First-principles data

compound, space group, theory, remark, result
AgPdVF6, P31c, PBE+U, -, cell volume V 253.4 Å³; number of atoms in the cell 18
Br4F2HfRb2, C2/m, r2SCAN+rVV10, -, volume of the unit cell 501.8 Å³; number of atoms in the cell 18
Al4Mo, I4/m, DFT (LDA), -, volume of the conventional unit cell (10 atoms) 147.6 Å³
indium suboxide, Pn-3m, revPBE+D3(BJ), -, volume of the unit cell (Z = 2) 132.0 Å³
EuIr2Si2, I4/mmm, vdW-DF2, -, cell volume V 187.3 Å³; number of atoms in the cell 10
double perovskite cesium sodium iron chloride, Fm-3m, r2SCAN+U+rVV10, -, conventional cell volume (40 atoms) 1082 Å³
MgSc2Te4, C2/m, hybrid DFT (HSE06), -, conventional cell volume (Z = 2) 406.7 Å³
GaAl2GeSiAs3, R3m, DFT (r2SCAN), -, unit cell volume (hexagonal axes) 539.3 Å³; number of atoms in the cell 24
yttrium indium oxide, Ibca, hybrid DFT (HSE06), -, volume of the conventional unit cell 1118 Å³; number of atoms in the cell 80
Ba2O6ScSr, Fm-3m, OFR2, -, cell volume V (Z = 4) 663.4 Å³; volume per atom 16.59 Å³
AsGa2Pt3, Cmcm, DFT (r2SCAN), -, unit cell volume (Z = 4) 411.1 Å³
sodium tetrachloroferrate, P2_12_12_1, r2SCAN+U+rVV10, -, volume of the unit cell 600.5 Å³; number of atoms in the cell 24
germanium, P2_1/m, PET-OMat-S (machine-learned potential), -, unit-cell volume 247.9 Å³; number of atoms in the cell 10
Al3Ga6InP12Sb2, C2, DFT (PBEsol), -, conventional cell volume (48 atoms) 1038 Å³
LBO (lithium triborate), Pna2_1, r2SCAN0, -, volume of the unit cell (Z = 4) 314.3 Å³
NiPdPtRu, Pmmm, DFT (PBEsol), -, unit cell volume (4 atoms) 53.63 Å³
FeNi2PtSi5, Imm2, DFT (r2SCAN), doubtful, conventional cell volume 243.1 Å³; number of formula units Z 2; volume per atom 13.50 Å³
LiMn2(PO4)2·2H2O, P1, r2SCAN+U, -, cell volume V (19 atoms) 189.0 Å³; volume per atom 9.950 Å³
delta-hafnium nitride, -, SCAN, -, unit cell volume (Z = 4) 90.93 Å³
Cu8GaGe2, Immm, DFT (r2SCAN), -, unit cell volume 283.1 Å³; number of formula units Z 2; volume per atom 12.87 Å³
AgCu3, Cmmm, DFT (LDA), -, unit-cell volume 98.84 Å³; number of formula units Z 2
In3Sc4Te, Cmmm, DFT (PBEsol), -, volume of the conventional unit cell (Z = 2) 386.3 Å³
GeInMn, I4mm, SCAN+rVV10, -, unit cell volume 108.4 Å³; number of atoms in the cell 6
Ba2Hg, I4/mmm, hybrid DFT (HSE06), -, volume of the unit cell 279.4 Å³; number of formula units Z 2; volume per atom 46.56 Å³